DFT results

Crystal; Space group; Method; Result
GeHfO3; P4mm; optB88-vdW; V/N 14.0 Å^3/atom
L21 Ni2HfGa; -; MS2; E_f -0.54 eV/atom